## GaZr3O (Cmcm)
r2SCAN meta-GGA results
remark: without LO-TO splitting
maximum zone-center phonon frequency (no LO-TO splitting): 439 cm^-1